| formula | space group | functional | avg. imaginary dielectric constant from band-to-band transitions (800–2500 nm) | average C<sub>abs</sub>/V of a small sphere in water (λ = 700–1350 nm) [μm² per μm³] | average C<sub>abs</sub>/V of a small sphere in water (λ = 400–700 nm) [μm² per μm³] |
|---|---|---|---|---|---|
| Y3GeS2 | P3112 | DFT-r2SCAN | 4.6 | 15.4 | 15.6 |